Simulation summary

Calculations on MgCdS2 (R-3m) with r2SCAN yield an electric field gradient V_zz at Mg of 0.116 ×10²¹ V/m², a η_Q(Mg) of 0.00, an absolute value of eQV_zz/h at the magnesium nucleus of 0.556 MHz, a Mg NQR frequency ν_NQR (highest line) of 0.167 MHz, an electric field gradient V_zz at Cd of -0.81 ×10²¹ V/m² and a η_Q(Cd) of 0.00. Calculations on La2MoO5 (P4/m) with HSE06 yield a calculated direct gap E_g^dir of 1.37 eV. Calculations on NaK3Te2O8 (P-3m1, No. 164) with r2SCAN yield a r²SCAN energy gap without spin-orbit interaction of 3.30 eV. Calculations on Nb4Ra4O11 (P4/mmm, No. 123) with r2SCAN+DMFT at 600 K, paramagnetic yield an effective mass enhancement from dynamical mean-field theory of 1.26, a DMFT local moment μ_loc (instantaneous) of 1.545 Bohr magnetons and a DMFT spectral gap in the paramagnetic state of 0.0 eV. With PBEsol, we obtain for HfC (Fm-3m, No. 225) (constrained to the TiC lattice) an average DOS within approximately ±0.2 eV of the Fermi level of 0.124 states/eV per atom. Calculations on Zn9Pt4Ba (I4/mcm, No. 140) with r2SCAN yield an unscreened Drude plasma energy of 4.23 eV, a ħω of the lowest plasmon of 11.75 eV, a plasmonic FOM (−Re ε/Im ε) at 633 nm of 0.92, a fraction of incident sunlight absorbed by an opaque specimen of 29 %, a fraction of daylight transmitted by a 10-nm-thick film of 33 % and a width of the photon-energy range with hyperbolic dispersion of 0.00 eV. With MACE-MPA-0 (machine-learned potential), we obtain for TeSeO6 (Pnn2, No. 34) a bulk modulus B of 81 GPa. With PET-MAD-S 1.6+D3(BJ) (machine-learned potential), we obtain for Ga8Se3S5 (Cm, No. 8) a heat of formation of -0.8 eV per atom.